Calculated properties

Ta2CrRu5B2 (space group P4/mbm) by DFT-r2SCAN -> cell volume V 253.8 Å³, number of atoms in the cell 20
ScPt3H (space group Pm-3m) by DFT-r2SCAN -> cell volume V 66.20 Å³, number of formula units Z 1, volume per atom 13.24 Å³
Hf3Nb3Ge2Si (space group P-62m) by rSCAN -> cell volume V 162.2 Å³, number of atoms in the cell 9, volume per atom 18.03 Å³
Cu4Hg2SiGeS8 (space group Pm) by DFT-PBEsol -> cell volume V (16 atoms) 305.6 Å³
HgNiF6 (space group R-3) by r2SCAN+U -> cell volume V (hexagonal axes, 24 atoms) 301.9 Å³
Sr2HFBr2 (space group P-4m2) by r2SCANh -> cell volume V (6 atoms) 130.7 Å³, volume per atom 21.78 Å³
LiBr (space group Pm-3m) by PBE+D3(BJ) -> cell volume V (2 atoms) 41.81 Å³
CsNa2Bi (space group Pmmn) by DFT-PBEsol -> cell volume V 319.3 Å³, number of atoms in the cell 8
Ga2Al3P5 (space group I-4m2) by DFT (LDA) -> cell volume V 399.0 Å³, number of formula units Z 2
TaIr3 (space group I4/mmm) by DFT-r2SCAN -> cell volume V 237.8 Å³, number of atoms in the cell 16
LaAlN2 (space group P3_121) by DFT-r2SCAN -> cell volume V 175.4 Å³, number of formula units Z 3
Ga2TeS (space group P4/mmm) by DFT-PBEsol -> cell volume V 84.95 Å³, number of formula units Z 1
WReN2 (space group P-3m1) by DFT-r2SCAN -> cell volume V (Z = 2) 82.72 Å³
HfSnSe4 (space group Cmmm) by LAK -> cell volume V 330.9 Å³, number of atoms in the cell 12, volume per atom 27.58 Å³
CdCN2 (space group R-3m) by r2SCANh -> cell volume V (hexagonal axes) 157.9 Å³, number of formula units Z 3
Ti2Si3C5 (space group R3m) by DFT-PBEsol -> cell volume V (hexagonal axes, 30 atoms) 339.9 Å³
wurtzite CuH by BLYP -> cell volume V (Z = 2) 34.56 Å³
Ag2ZnSnS4 (space group I-42m) by DFT-PBEsol -> cell volume V (16 atoms) 355.9 Å³
LaAg4In (space group Cmmm) by HSE03 -> cell volume V 268.4 Å³, number of atoms in the cell 12
Y2RuAgC (space group P4/mmm) by HISS -> cell volume V (Z = 1) 95.64 Å³
SrMg4Sc (space group F-43m) by DFT-r2SCAN -> cell volume V (24 atoms) 647.0 Å³
HfTiGaSi2 (space group Cm) by BEEF-vdW -> cell volume V 161.4 Å³, number of formula units Z 2, volume per atom 16.14 Å³
CaRhSb2 (space group P4/nmm) by DFT-PBEsol -> cell volume V (8 atoms) 184.5 Å³, volume per atom 23.06 Å³
BeZnGe2As4 (space group I-4) by DFT-r2SCAN -> cell volume V 338.0 Å³, number of formula units Z 2
LiZnSeH (space group R-3m) by PET-OMat-S (machine-learned potential) -> cell volume V (hexagonal axes, Z = 6) 394.5 Å³
SnGe4Se3Te2 (space group R3m) by DFT-PBEsol -> cell volume V (hexagonal axes) 733.1 Å³, number of atoms in the cell 30
CaZn2P2 (space group P-3m1) by DFT-PBEsol -> cell volume V 92.66 Å³, number of formula units Z 1, volume per atom 18.53 Å³
WMoS6 (space group P4mm) by DFT-PBEsol -> cell volume V 231.2 Å³, number of atoms in the cell 8, volume per atom 28.90 Å³
Yb2CuOsO6 (space group C2/m) by r2SCAN+U -> cell volume V (Z = 2) 238.6 Å³
LiAlO2 (space group P3m1) by DFT (LDA) -> cell volume V 37.63 Å³, number of atoms in the cell 4, volume per atom 9.407 Å³
D022 VPt3 by DFT-HSE06 -> cell volume V 118.9 Å³, number of formula units Z 2, volume per atom 14.86 Å³
Mg2YAg (space group F-43m) by MS2 -> cell volume V 352.7 Å³, number of atoms in the cell 16, volume per atom 22.05 Å³